[DFT (r2SCAN)] tetragonal CaRhSn₃ (I4mm, No. 107): width of the energy range where the principal components of Re ε differ in sign = 0.00 eV, mean interband ε″ (800–2500 nm) = 42
[r2SCAN+U] trigonal RbNaPuCl₆ (P-31c, No. 163): unsigned on-site spin magnetic moment (Pu, w/ SOC) = 3.68 μB, total spin magnetic moment with spin-orbit coupling = 3.86 μB per formula unit
[Meep, on r2SCAN+rVV10 with the gap of HSE06] chalcopyrite CuInTe₂: ER of the wire-grid polarizer (WGP) at 365 nm = 17.6 dB, wire-grid transmission for the passed polarisation at 365 nm = 72 %
[r2SCAN+U] orthorhombic Cu₃PdO₄ (Pmmm, No. 47): volume = 11.2 Å³ per atom
[r2SCAN+rVV10] tetragonal Ba₂Sc₂Sb₂P (I4/mmm, No. 139): ρ × λ (worst axis) = 61.8 ×10⁻¹⁶ Ω m²
[DFT (r2SCAN)] Ni3Ti-type HfPd₃: partial DOS of Hf 5d states at EF per eV and Hf atom = 0.18, partial DOS of Pd 4d states at EF per eV and Pd atom = 0.058
[hybrid DFT (HSE06)] hexagonal BaCdPoO (P6₃mc, No. 186): computed bandgap = 1.56 eV
[r2SCAN+U] Tutton salt Cs₂Mn(SeO₄)₂·6H₂O: hydrostatic pressure coefficient of the energy gap = -97.5 meV/GPa, computed bandgap volume deformation potential αV = 2.24 eV, computed volume deformation potential of the minimum direct band gap = 2.09 eV, d ln M/d ln V = 0.00, bulk modulus (K) = 23.0 GPa
[DFT (r2SCAN)] cubic MgNiSn (F-43m, No. 216): volume = 18.6 Å³ per atom
[DFT (r2SCAN)] PdPt2Zn3 (P4/mmm): ρ × λ (worst axis) = 13.9 ×10⁻¹⁶ Ω m²
[DFT (PBEsol)] trigonal YGaN₂ (P3₁21, No. 152): enthalpy of formation = -1.07 eV per atom
[DFT (r2SCAN)] monoclinic NaPt(SO₄)₂ (C2/m, No. 12): E_coh (SOC) = 4.20 eV per atom